DFT results

NiCoMoS4 (Pm) was studied in r²SCAN+rVV10 (remark: the magnetic order is undecided), where its magnetization M equals 0.1 Bohr magnetons per atom.